Ta3W2Ru [Cmm2] | MACE-MPA-0 (machine-learned potential) | unit cell volume (Z = 2) 200.8 Å³
LaScO3 [P3m1] | PBE | unit cell volume (Z = 1) 71.10 Å³
NiPd5Si3 [I-4m2] | PBEsol | unit cell volume 262.8 Å³ | number of formula units Z 2
Al5P3As2 [Imm2] | PET-OMat-S (machine-learned potential) | unit cell volume 437.6 Å³ | number of formula units Z 2
CsW2O6 [Fd-3m] | PET-MAD-S 1.6 (machine-learned potential) | unit cell volume 1099 Å³ | number of atoms in the cell 72
GdPdN [P4/nmm] | PBE | unit cell volume (Z = 2) 94.86 Å³
rock-salt InN [Fm-3m] | PBE | unit cell volume (8 atoms) 104.4 Å³
LaZrCo2 [P4/mmm] | MACE-MPA-0 (machine-learned potential) | unit cell volume 75.10 Å³ | number of atoms in the cell 4
Ni4AmO8 [C2/m] | r2SCAN+U | unit cell volume 306.8 Å³ | number of formula units Z 2
LiF2H [R-3m] | LDA | unit cell volume (hexagonal axes, 12 atoms) 95.77 Å³
K2HgGeSe4 [I-42m] | AM05 | unit cell volume (16 atoms) 451.0 Å³
Mg5VO6 [C2/m] | PBEsol | unit cell volume (Z = 2) 226.1 Å³ | volume per atom 9.421 Å³
Nb3SbTe3 [P63/m] | r2SCAN+rVV10 | unit cell volume 359.0 Å³ | number of atoms in the cell 14
BaAl2Ti2O8 [C2/c] | r²SCAN | unit cell volume (Z = 8) 1676 Å³ | volume per atom 16.12 Å³
Cs2NaTa(O2)4 [I-42m] | r²SCAN | unit cell volume (24 atoms) 407.3 Å³ | volume per atom 16.97 Å³
K2TeBr4I2 [I4/mmm] | PET-OMAD-S+D3(BJ) (machine-learned potential) | unit cell volume (Z = 2) 604.8 Å³
cinnabar CdTe | LDA | unit cell volume (Z = 3) 176.9 Å³
α-NaOH [Cmcm] | SevenNet-0 (machine-learned potential) | unit cell volume (12 atoms) 135.1 Å³
SnMgO2 [P4mm] | PBE+D3(BJ) | unit cell volume 68.37 Å³ | number of atoms in the cell 4
La4GeP2 [Cmcm] | PBEsol | unit cell volume (Z = 4) 806.0 Å³
C7Si [P3m1] | PET-MAD-S 1.6 (machine-learned potential) | unit cell volume 54.21 Å³ | number of formula units Z 1
TiVMoRh [F-43m] | r²SCAN | unit cell volume (Z = 4) 229.9 Å³ | volume per atom 14.37 Å³
BaPtIrGe2 [I-4m2] | HSE03+SOC | unit cell volume 217.6 Å³ | number of atoms in the cell 10 | volume per atom 21.76 Å³
CdBrCl2 [P-1] | r2SCAN+rVV10 | unit cell volume 232.1 Å³ | number of atoms in the cell 8